Simulation summary

Crystal  Symmetry  Method  Result
Al$_2$CoTa  P4/mmm, tetragonal  r2SCAN  Ta 5d orbital occupancy per atom 4.2; normalized first moment of the occupied Ta 5d projected density of states about E$_F$ -2.41 eV; Co 3d orbital occupancy per atom 8.1; normalized first moment of the occupied Co 3d projected density of states about E$_F$ -2.01 eV; Al 3p orbital occupancy per atom 2.3; normalized first moment of the occupied Al 3p projected density of states about E$_F$ -4.07 eV
Tl$_2$SeBr$_2$Cl$_4$  I4/mmm, tetragonal  r2SCAN+rVV10  volume 27 Å³/atom